First-principles data

With r²SCAN+rVV10, we obtain for rhombohedral PtRh3Ba8 (R-3m, no. 166) an electron occupation of the 5p subshell per barium atom of 6.0, an occupied Ba 5p band center relative to the Fermi level of -13.72 eV, an electron occupation of the 4d subshell per rhodium atom of 9.1, an occupied Rh 4d band center relative to the Fermi level of -1.49 eV, an electron occupation of the 5d subshell per platinum atom of 9.5 and an occupied Pt 5d band center relative to the Fermi level of -2.82 eV.
Calculations on SrPuN2 (R-3m) with r2SCAN yield an absolute value of the nuclear quadrupole coupling constant of nitrogen of 0.601 MHz and a maximum nitrogen nuclear quadrupole resonance (NQR) frequency of 0.451 MHz.
With r2SCAN, we obtain for tetragonal Ti2Si (I4/mcm, no. 140) a r2SCAN resistivity of a square wire of width 8 nm at 300 K, including any spin-orbit correction of 26.5 μΩ cm, an electron transport relaxation time τtr at 300 K (Drude model, r2SCAN, incl. any SOC correction) of 19.4 fs, a phonon-limited resistivity at 77 K from the Ziman formula (r2SCAN, including any spin-orbit correction) of 2.34 μΩ cm, a r2SCAN plasma energy including any spin-orbit correction of 3.14 eV, a relative increase in electron-phonon resistivity with temperature at 300 K in r²SCAN (spin-orbit correction included, if any) of 0.398 % per K and a r2SCAN electrical resistivity anisotropy ratio (max/min, including any SOC correction) of 2.00.
With r²SCAN with HSE06 band edges, we obtain for a substitutional selenium impurity at the phosphorus site in monoclinic LaAs2P3 (P2_1/m, no. 11) (2e site at (0.28, 0.25, 0.93), most favorable growth conditions for the defect) (remark: further charges may be stable) an E_f(q = +1, EF = E_VBM) of 1.85 eV and an E_f(q = -1, EF = E_VBM) of 1.92 eV.
Calculations on monoclinic ThRb4O4 (C2/m, no. 12) with r2SCAN yield a centroid of the Rb-projected phonon DOS of 92 1/cm, a centroid of the Th-projected phonon DOS of 120 1/cm and a centroid of the O-projected phonon DOS of 295 1/cm.
With HSE06+D3(BJ), we obtain for AlGaTe3 (Cmc21) a calculated bandgap of 1.1 eV.
Calculations on rhombohedral VMgLi2F6 (R3, no. 146) with r²SCAN+U yield a Weiss temperature of -0.90 K.
With r2SCAN, we obtain for the Ni–Zn antisite pair in orthorhombic ZnNi3La3 (Cmcm, no. 63) (charge: 0) a close anti-site pair energy of 0.35 eV.